DFT-r2SCAN run on Ni-Pd-Pt-Sn compound NiPdPtSn [#129] finished: Pd quadrupolar coupling magnitude = 74.8 MHz, highest nuclear quadrupole resonance frequency of palladium = 22.4 MHz, tin electric field gradient (V_zz) = -1.32 ×10²¹ V/m², EFG asymmetry parameter η at the Sn site = 0.00
DFT-r2SCAN run on Nb2NiRh3 [Cmmm] finished: Ni quadrupolar coupling magnitude = 8.38 MHz, highest nuclear quadrupole resonance frequency of nickel = 4.32 MHz
DFT-r2SCAN run on lanthanum palladium platinum antimonide (La2Pd2Pt6Sb) [#38] finished: Pd quadrupolar coupling magnitude = 98.1 MHz, highest nuclear quadrupole resonance frequency of palladium = 27.2 MHz, antimony electric field gradient (V_zz) = 4.76 ×10²¹ V/m², EFG asymmetry parameter η at the Sb site = 0.46, Sb quadrupolar coupling magnitude = 62.4 MHz, highest nuclear quadrupole resonance frequency of antimony = 18.0 MHz
r2SCAN+rVV10 run on Ca(OH)I [#12] finished: O quadrupolar coupling magnitude = 7.59 MHz, highest nuclear quadrupole resonance frequency of oxygen = 2.28 MHz, hydrogen electric field gradient (V_zz) = 4.34 ×10²¹ V/m², EFG asymmetry parameter η at the H site = 0.01, H quadrupolar coupling magnitude = 0.300 MHz, highest nuclear quadrupole resonance frequency of hydrogen = 0.226 MHz
DFT-r2SCAN run on La-Pd-Cu compound La2PdCu [#38] finished: Cu quadrupolar coupling magnitude = 15.4 MHz, highest nuclear quadrupole resonance frequency of copper = 8.61 MHz
r2SCAN+rVV10 run on Ba2LaIn2Sb4 [C2/m] finished: La quadrupolar coupling magnitude = 34.6 MHz, highest nuclear quadrupole resonance frequency of lanthanum = 7.37 MHz, indium electric field gradient (V_zz) = -7.11 ×10²¹ V/m², EFG asymmetry parameter η at the In site = 0.81, In quadrupolar coupling magnitude = 133 MHz, highest nuclear quadrupole resonance frequency of indium = 20.9 MHz
DFT-r2SCAN run on Mn2GaCr3Se8 [R-3m] finished: Ga quadrupolar coupling magnitude = 1.05 MHz, highest nuclear quadrupole resonance frequency of gallium = 0.524 MHz, chromium electric field gradient (V_zz) = -1.03 ×10²¹ V/m², EFG asymmetry parameter η at the Cr site = 0.55, Cr quadrupolar coupling magnitude = 3.75 MHz, highest nuclear quadrupole resonance frequency of chromium = 1.97 MHz
DFT-r2SCAN run on CsNa2AuO2 [Pnnm] finished: Na quadrupolar coupling magnitude = 7.18 MHz, highest nuclear quadrupole resonance frequency of sodium = 3.63 MHz, oxygen electric field gradient (V_zz) = 11.0 ×10²¹ V/m², EFG asymmetry parameter η at the O site = 0.01, O quadrupolar coupling magnitude = 6.80 MHz, highest nuclear quadrupole resonance frequency of oxygen = 2.04 MHz
DFT-r2SCAN run on AlH7B2P2O13 [#15] finished: B quadrupolar coupling magnitude = 0.186 MHz, highest nuclear quadrupole resonance frequency of boron = 0.098 MHz, phosphorus electric field gradient (V_zz) = -2.64 ×10²¹ V/m², EFG asymmetry parameter η at the P site = 0.67
r2SCAN+rVV10 run on strontium calcium manganese selenide (SrCaMnSe3) [#63] finished: Ca quadrupolar coupling magnitude = 0.836 MHz, highest nuclear quadrupole resonance frequency of calcium = 0.179 MHz, manganese electric field gradient (V_zz) = -2.22 ×10²¹ V/m², EFG asymmetry parameter η at the Mn site = 0.95, Mn quadrupolar coupling magnitude = 17.7 MHz, highest nuclear quadrupole resonance frequency of manganese = 4.73 MHz
DFT-r2SCAN run on lanthanum palladium copper silicide (La2PdCuSi2) [#187] finished: Pd quadrupolar coupling magnitude = 216 MHz, highest nuclear quadrupole resonance frequency of palladium = 64.7 MHz, copper electric field gradient (V_zz) = 7.21 ×10²¹ V/m², EFG asymmetry parameter η at the Cu site = 0.00, Cu quadrupolar coupling magnitude = 38.4 MHz, highest nuclear quadrupole resonance frequency of copper = 19.2 MHz
DFT-r2SCAN run on LiCl [P63mc] finished: Cl quadrupolar coupling magnitude = 0.251 MHz, highest nuclear quadrupole resonance frequency of chlorine = 0.126 MHz
r2SCAN+rVV10 run on barium strontium sulfide (BaSrS2) [#194] finished: Sr quadrupolar coupling magnitude = 4.29 MHz, highest nuclear quadrupole resonance frequency of strontium = 0.715 MHz, sulfur electric field gradient (V_zz) = -0.35 ×10²¹ V/m², EFG asymmetry parameter η at the S site = 0.00, S quadrupolar coupling magnitude = 0.585 MHz, highest nuclear quadrupole resonance frequency of sulfur = 0.292 MHz
DFT-r2SCAN run on Ta-Co-Zn compound Ta2Co2Zn [#127] finished: Co quadrupolar coupling magnitude = 59.0 MHz, highest nuclear quadrupole resonance frequency of cobalt = 12.6 MHz, zinc electric field gradient (V_zz) = 4.22 ×10²¹ V/m², EFG asymmetry parameter η at the Zn site = 0.00, Zn quadrupolar coupling magnitude = 12.4 MHz, highest nuclear quadrupole resonance frequency of zinc = 3.73 MHz
r2SCAN+rVV10 run on C8H16Br2CuN8O2 [#14] finished: O quadrupolar coupling magnitude = 11.8 MHz, highest nuclear quadrupole resonance frequency of oxygen = 3.19 MHz, bromine electric field gradient (V_zz) = 28.5 ×10²¹ V/m², EFG asymmetry parameter η at the Br site = 0.23, Br quadrupolar coupling magnitude = 213 MHz, highest nuclear quadrupole resonance frequency of bromine = 107 MHz
DFT-r2SCAN run on Mg-Cu-Zn compound Mg2CuZn [#123] finished: Cu quadrupolar coupling magnitude = 3.39 MHz, highest nuclear quadrupole resonance frequency of copper = 1.69 MHz, zinc electric field gradient (V_zz) = -0.50 ×10²¹ V/m², EFG asymmetry parameter η at the Zn site = 0.00, Zn quadrupolar coupling magnitude = 1.46 MHz, highest nuclear quadrupole resonance frequency of zinc = 0.439 MHz
r2SCAN+U run on barium cobalt tantalum oxide (BaCoTaO5) [#15] finished: Co quadrupolar coupling magnitude = 147 MHz, highest nuclear quadrupole resonance frequency of cobalt = 30.2 MHz, tantalum electric field gradient (V_zz) = 16.8 ×10²¹ V/m², EFG asymmetry parameter η at the Ta site = 0.85, Ta quadrupolar coupling magnitude = 1289 MHz, highest nuclear quadrupole resonance frequency of tantalum = 255 MHz
r2SCAN+rVV10 run on K2CaCu2Cl6 [C2/m] finished: Ca quadrupolar coupling magnitude = 1.00 MHz, highest nuclear quadrupole resonance frequency of calcium = 0.208 MHz, copper electric field gradient (V_zz) = 11.8 ×10²¹ V/m², EFG asymmetry parameter η at the Cu site = 0.05, Cu quadrupolar coupling magnitude = 62.6 MHz, highest nuclear quadrupole resonance frequency of copper = 31.3 MHz
DFT-r2SCAN run on ScNb2Co9 [R-3m] finished: Nb quadrupolar coupling magnitude = 48.9 MHz, highest nuclear quadrupole resonance frequency of niobium = 8.15 MHz
DFT-r2SCAN run on strontium bismuth rhodium oxide (Sr3BiRhO6) [#167] finished: O quadrupolar coupling magnitude = 3.97 MHz, highest nuclear quadrupole resonance frequency of oxygen = 1.11 MHz
DFT-r2SCAN run on barium gallium tin hydride (BaGaSnH) [#156] finished: H quadrupolar coupling magnitude = 0.031 MHz, highest nuclear quadrupole resonance frequency of hydrogen = 0.024 MHz
DFT-r2SCAN run on VMoRhPt [Pmmm] finished: Mo quadrupolar coupling magnitude = 0.548 MHz, highest nuclear quadrupole resonance frequency of molybdenum = 0.158 MHz
DFT-r2SCAN run on HgCd(SCN)4 [#82] finished: N quadrupolar coupling magnitude = 1.48 MHz, highest nuclear quadrupole resonance frequency of nitrogen = 1.34 MHz, sulfur electric field gradient (V_zz) = 19.7 ×10²¹ V/m², EFG asymmetry parameter η at the S site = 0.71, S quadrupolar coupling magnitude = 33.0 MHz, highest nuclear quadrupole resonance frequency of sulfur = 17.9 MHz
r2SCAN+rVV10 run on sodium lanthanum scandium selenide (Na3LaSc2Se6) [#12] finished: Sc quadrupolar coupling magnitude = 0.430 MHz, highest nuclear quadrupole resonance frequency of scandium = 0.092 MHz
r2SCAN+rVV10 run on La-In-Sn-Bi compound LaInSnBi [#47] finished: Bi quadrupolar coupling magnitude = 549 MHz, highest nuclear quadrupole resonance frequency of bismuth = 91.2 MHz
r2SCAN+U run on bismuth gallium chromium oxide (BiGaCrO5) [#15] finished: Ga quadrupolar coupling magnitude = 14.0 MHz, highest nuclear quadrupole resonance frequency of gallium = 7.04 MHz, chromium electric field gradient (V_zz) = -3.33 ×10²¹ V/m², EFG asymmetry parameter η at the Cr site = 0.75, Cr quadrupolar coupling magnitude = 12.1 MHz, highest nuclear quadrupole resonance frequency of chromium = 6.57 MHz
DFT-r2SCAN run on lanthanum gold aluminum silicide (LaAu2Al4Si) [#129] finished: Al quadrupolar coupling magnitude = 5.28 MHz, highest nuclear quadrupole resonance frequency of aluminum = 1.51 MHz, silicon electric field gradient (V_zz) = -0.75 ×10²¹ V/m², EFG asymmetry parameter η at the Si site = 0.00
r2SCAN+rVV10 run on lithium copper zirconium telluride (LiCuZrTe3) [#12] finished: Cu quadrupolar coupling magnitude = 20.8 MHz, highest nuclear quadrupole resonance frequency of copper = 10.7 MHz, zirconium electric field gradient (V_zz) = -4.79 ×10²¹ V/m², EFG asymmetry parameter η at the Zr site = 0.17, Zr quadrupolar coupling magnitude = 20.4 MHz, highest nuclear quadrupole resonance frequency of zirconium = 6.08 MHz
DFT-r2SCAN run on Ca-Mg-Sn compound CaMg2Sn3 [#65] finished: Mg quadrupolar coupling magnitude = 0.794 MHz, highest nuclear quadrupole resonance frequency of magnesium = 0.223 MHz
DFT-r2SCAN run on silver cadmium vanadium oxide (AgCdVO4) [#62] finished: V quadrupolar coupling magnitude = 2.98 MHz, highest nuclear quadrupole resonance frequency of vanadium = 0.629 MHz
DFT-r2SCAN run on hafnium zirconium gold antimonide (Hf3Zr3AuSb2) [#189] finished: Zr quadrupolar coupling magnitude = 26.7 MHz, highest nuclear quadrupole resonance frequency of zirconium = 7.23 MHz, antimony electric field gradient (V_zz) = 1.92 ×10²¹ V/m², EFG asymmetry parameter η at the Sb site = 0.00, Sb quadrupolar coupling magnitude = 25.2 MHz, highest nuclear quadrupole resonance frequency of antimony = 7.56 MHz
DFT-r2SCAN run on InRuSbO6 [#102] finished: Ru quadrupolar coupling magnitude = 200 MHz, highest nuclear quadrupole resonance frequency of ruthenium = 59.7 MHz, antimony electric field gradient (V_zz) = 6.73 ×10²¹ V/m², EFG asymmetry parameter η at the Sb site = 0.22, Sb quadrupolar coupling magnitude = 88.4 MHz, highest nuclear quadrupole resonance frequency of antimony = 26.3 MHz